DFT results

| Formula | Symmetry | Method | Result |
|---|---|---|---|
| PtInS4 | R-3m | r²SCAN+rVV10 | volume of the unit cell (hexagonal axes) 366.3 Å³; number of atoms in the cell 18; volume per atom 20.35 Å³ |
| HgZnO2 | R-3m | r²SCAN+D3(BJ) | cell volume V (hexagonal axes) 159.3 Å³; number of formula units Z 3; volume per atom 13.27 Å³ |
| ordered NiGe0.5Si0.5 | Pmm2 | DFT (PBEsol) | unit cell volume 48.33 Å³; number of atoms in the cell 4; volume per atom 12.08 Å³ |
| Gd3Mg4Ag8 | Fm-3m | DFT (r2SCAN) | unit cell volume (120 atoms) 2504 Å³ |
| Ge3Se4 | P212121 | r²SCAN+rVV10 | volume of the conventional unit cell (28 atoms) 750.7 Å³; volume per atom 26.81 Å³ |
| Cu4Al3 | Immm | DFT (PBEsol) | unit-cell volume 178.6 Å³; number of formula units Z 2 |
| ordered AlTe0.5Se0.5 | P3m1 | BEEF-vdW | cell volume 243.5 Å³; number of atoms in the cell 8; volume per atom 30.43 Å³ |
| Ra2EuBiO6 | C2/m | DFT (r2SCAN) | unit cell volume 336.0 Å³; number of formula units Z 2 |
| Ta6C3N | R3 | DFT (r2SCAN) | conventional cell volume (hexagonal axes) 379.5 Å³; number of atoms in the cell 30 |
| C-type La2O3 | - | r²SCAN+rVV10 | unit-cell volume (80 atoms) 1460 Å³; volume per atom 18.25 Å³ |
| Fe7Co9 | Pm-3m | DFT (r2SCAN) | cell volume (Z = 1) 181.6 Å³ |
| AlAg | P4/mmm | DFT (LDA) | volume of the unit cell (Z = 1) 31.20 Å³ |
| BaTiRuO6 | P312 | DFT (PBEsol) | conventional cell volume 130.2 Å³; number of atoms in the cell 9 |
| RaMo3S3 | P6_3/m | r²SCAN+rVV10 | cell volume V 294.7 Å³; number of atoms in the cell 14; volume per atom 21.05 Å³ |
| diamond cubic Sn | - | DFT (r2SCAN) | volume of the conventional unit cell 283.1 Å³; number of atoms in the cell 8 |
| BaMnO2 | C2/c | DFT (r2SCAN) | unit-cell volume 776.2 Å³; number of formula units Z 12; volume per atom 16.17 Å³ |